DFT results

According to r²SCAN, Ba4SrPt (Cmcm) has a total spin moment (SOC included) of 0.31 μB per formula unit.